DFT results

Compound; Symmetry; Functional; Result
Pb3(IO3)2Cl4; C2/c; r²SCAN; electron effective mass m* 1.80 m_0
monoclinic FeVSe4 (iron vanadium selenide); Cm; r2SCAN+rVV10; DOS at E_F 0.28 per eV per atom